Computed values

vdW-DF2 gives cubic Si (space group Ia-3) (under biaxial strain of -2.4% in the (001) plane, other dimensions fixed) a calculated bandgap energy of 0.00 eV. In the lab, unstrained Si (BC8, Ia-3) shows a band gap of 0.03 eV (direct).